Computed values

tetragonal LaRuSbO (space group P4/nmm)
functional: DFT-r2SCAN
formation energy per atom: -1.89 eV/atom

a-Ge0.22Sb0.22Se0.56
functional: r2SCAN+rVV10
remark: a learned potential made the glass
volumetric mass density: 4.883 g cm⁻³
elastic modulus (E): 20.356 GPa
average number of nearest neighbors per atom: 2.703
mean bond length: 2.537 Å
formation energy: -0.159 eV/atom